Computed values

| Formula | Space group | Theory | Result |
|---|---|---|---|
| Mo4Ru6CoNi | Cm | DFT-PBEsol | volume of the unit cell (24 atoms) 324.7 Å³; volume per atom 13.53 Å³ |
| Zr3Co6AlIn2 | Immm | PET-OMat-S (machine-learned potential) | volume of the unit cell (24 atoms) 359.2 Å³ |
| Mg4SSe3 | R3m | MACE-MPA-0 (machine-learned potential) | cell volume (hexagonal axes, 24 atoms) 628.0 Å³; volume per atom 26.17 Å³ |
| Pb3Zn5S6Te2 | P3m1 | DFT-HSE06 | conventional cell volume (16 atoms) 436.1 Å³ |
| RuCu8 | I4/mmm | DFT-PBEsol | cell volume V 209.2 Å³; number of formula units Z 2; volume per atom 11.62 Å³ |
| CsCu2NiF9 | Cmmm | DFT-r2SCAN | conventional cell volume 351.3 Å³; number of atoms in the cell 26 |
| AgGaSi2P4 | Pc | r²SCAN+rVV10 | unit cell volume (Z = 2) 310.7 Å³ |
| Nb12MnAl3 | Pmmm | DFT-r2SCAN | volume of the conventional unit cell 277.1 Å³; number of atoms in the cell 16 |
| Ba2AuSn16 | Fd-3m | DFT-r2SCAN | cell volume (Z = 8) 5586 Å³; volume per atom 36.75 Å³ |
| zinc-blende AlN | - | DFT-PBEsol | cell volume V 83.83 Å³; number of formula units Z 4 |
| SnSeTe | C2/m | optB88-vdW | unit cell volume (12 atoms) 360.5 Å³ |
| Ga7BN8 | Pm | DFT-PBEsol | unit cell volume (Z = 1) 168.7 Å³ |
| CsSrI3 | Cmcm | DFT-r2SCAN | cell volume (20 atoms) 970.8 Å³ |
| RuCo3Cu2 | Pmmm | DFT-PBEsol | volume of the conventional unit cell (6 atoms) 67.85 Å³ |
| Gd5CuSb3 | P63/mcm | DFT-PBE | volume of the conventional unit cell 477.0 Å³; number of formula units Z 2 |
| RuPd | R-3m | DFT-PBEsol | volume of the conventional unit cell (hexagonal axes, 6 atoms) 83.35 Å³ |
| BaLaPd2As2 | P-3m1 | DFT-r2SCAN | volume of the conventional unit cell 146.0 Å³; number of formula units Z 1 |
| PdCoSi2 | P2_1/m | DFT-PBE | conventional cell volume 106.9 Å³; number of atoms in the cell 8 |
| GaAl2As3 | P3m1 | PET-MAD-S 1.6 (machine-learned potential) | unit cell volume (Z = 1) 137.3 Å³ |
| CsCu3S2 | P-3m1 | DFT-PBE | unit cell volume 171.5 Å³; number of formula units Z 1 |
| Cr2OTeBr2 | Pmm2 | rev-vdW-DF2 | volume of the unit cell (6 atoms) 144.1 Å³ |
| Ba3VO5 | I4/mcm | r²SCAN+U | conventional cell volume 628.2 Å³; number of atoms in the cell 36; volume per atom 17.45 Å³ |
| K2SnSe3 | P-1 | DFT-r2SCAN | volume of the conventional unit cell (12 atoms) 406.7 Å³; volume per atom 33.89 Å³ |
| MgZn4Te5 | I-4m2 | MACE-MPA-0 (machine-learned potential) | volume of the conventional unit cell 615.5 Å³; number of formula units Z 2 |
| KBaMnIO6 | F-43m | r²SCAN+U | cell volume V (Z = 4) 538.0 Å³; volume per atom 13.45 Å³ |
| HfPdCu | I4mm | DFT-PBEsol | cell volume (Z = 2) 93.73 Å³; volume per atom 15.62 Å³ |
| SnPbGe3Si3 | Pm | r²SCAN+SOC | cell volume (8 atoms) 199.0 Å³; volume per atom 24.88 Å³ |
| Ge9Sn | R3m | GFN1-xTB (tight binding) | volume of the unit cell (hexagonal axes, 30 atoms) 752.5 Å³ |
| anti-CdI2-type Ta2C | - | DFT-r2SCAN | unit cell volume (Z = 1) 41.41 Å³ |
| NbMo3C2N2 | P3m1 | r²SCAN+D3(BJ) | volume of the conventional unit cell 82.61 Å³; number of formula units Z 1 |
| Hf2PdSi2 | Immm | SevenNet-l3i5 (machine-learned potential) | cell volume 167.4 Å³; number of atoms in the cell 10; volume per atom 16.74 Å³ |
| RbTaTeO6 | Imma | DFT-r2SCAN | volume of the conventional unit cell 543.6 Å³; number of atoms in the cell 36; volume per atom 15.10 Å³ |